Computed values

SrCaMg4Bi4 (space group P2/m) was studied in SevenNet-l3i5 (machine-learned potential), where its unit cell volume equals 318.7 Å³, its number of formula units Z equals 1 and its volume per atom equals 31.87 Å³.